Calculated properties

rhombohedral CdHgSeTe in R3m, +2% isotropic strain within the (0001) plane
functional: DFT-r2SCAN
lowest zone-center optical phonon frequency (negative if imaginary): 19.59 cm⁻¹

tetragonal Zr5Ru in P4/mmm
functional: DFT-PBEsol
lowest zone-center optical phonon frequency (negative if imaginary): 72.71 cm⁻¹

rhombohedral Sr3NiO4 in R-3c
functional: rigid-ion Morse (force field)
lowest zone-center optical phonon frequency (negative if imaginary): -36.10 cm⁻¹

monoclinic magnesium metastannate in P21/m, under uniaxial strain of -0.8% in the [010] direction
functional: rigid-ion Morse (force field)
lowest zone-center optical phonon frequency (negative if imaginary): 95.58 cm⁻¹

tetragonal AgSc2In in P4/mmm, with the lattice vectors of MgSc2In
functional: BEEF-vdW
lowest zone-center optical phonon frequency (negative if imaginary): 76.45 cm⁻¹

rhombohedral InGa6P7 in R3m, -1% isotropic strain within the (0001) plane
functional: DFT-HSE06
lowest zone-center optical phonon frequency (negative if imaginary): 42.30 cm⁻¹

cubic methane in I-43m
functional: vdW-DF-C09
lowest zone-center optical phonon frequency (negative if imaginary): 240.7 cm⁻¹

NbAuAl2 in P4/mmm
functional: optB88-vdW
lowest zone-center optical phonon frequency (negative if imaginary): 66.99 cm⁻¹

rhombohedral Zr3SeS5 in R3, -1% isotropic strain within the (0001) plane
functional: HSE06+D3
lowest zone-center optical phonon frequency (negative if imaginary): 66.15 cm⁻¹

cubic BaPbSc4O8 in F-43m
functional: SevenNet-0 (machine-learned potential)
lowest zone-center optical phonon frequency (negative if imaginary): 92.18 cm⁻¹

rhombohedral Mg4HgSSe4 in R3m
functional: DFT-r2SCAN
lowest zone-center optical phonon frequency (negative if imaginary): 22.23 cm⁻¹

Hg5ZnS2Te4 in P3m1
functional: PET-OMAD-S (machine-learned potential)
lowest zone-center optical phonon frequency (negative if imaginary): 11.88 cm⁻¹

tetragonal TiIrAgAl6 in P4mm
functional: PET-OMat-S (machine-learned potential)
lowest zone-center optical phonon frequency (negative if imaginary): 22.96 cm⁻¹

tetragonal TiIrCoGe in I-4m2, +2% strain along [001], no Poisson relaxation
functional: DFT-r2SCAN
lowest zone-center optical phonon frequency (negative if imaginary): 115.2 cm⁻¹

orthorhombic CaZnHgF6 in Imm2
functional: SevenNet-l3i5 (machine-learned potential)
lowest zone-center optical phonon frequency (negative if imaginary): -77.14 cm⁻¹

trigonal manganese ditelluride in P-3m1
functional: DFT (LDA)
remark: doubtful
lowest zone-center optical phonon frequency (negative if imaginary): 114.8 cm⁻¹